At the r2SCAN level, BrCl₂F₄IK₄ in Amm2 shows a cell volume V of 574.6 Å³, a number of atoms in the cell of 24 and a volume per atom of 23.94 Å³.

According to PBEsol, Co₃Ge₂ in P-6m2 has a cell volume V (5 atoms) of 62.72 Å³.